Computed values

* hexagonal W2CSi (P-6m2): PET-OMAD-S (machine-learned potential) elastic constant C44 241.1 GPa, Voigt-Reuss-Hill Poisson ratio ν_VRH 0.263, polycrystalline longitudinal sound velocity 5.993 km s⁻¹, vt (polycrystal) 3.400 km s⁻¹, elastic Debye temperature θD 486.9 K
* PbCO3 (R3m): r²SCAN magnetic moment 0.00 μB/atom
* half-Heusler TiRhSb (F-43m): r²SCAN mass density 7.96 g/cm³, formation energy ΔEcp relative to the most competing phases -278 meV/atom, E_coh 5.16 eV atom⁻¹
* NaPtGa (Pnma): r2SCAN, from the optical spectrum ħω_p (Drude) 4.49 eV
* EuTaW4B4 (P4/m): r²SCAN modulus of rigidity 142 GPa, tensile modulus 356 GPa
* rhombohedral RbKO (R-3m): DD-r2SCANH with spin-orbit coupling excess of the smallest direct bandgap over the fundamental bandgap at the DD-r2SCANH level 0.28 eV
* tetragonal Na2CaHfF8 (I-4): HSE06 calculated direct band gap 9.38 eV
* monoclinic HgNiS2 (P21/c): HSE06 with spin-orbit coupling calculated band-gap energy 1.41 eV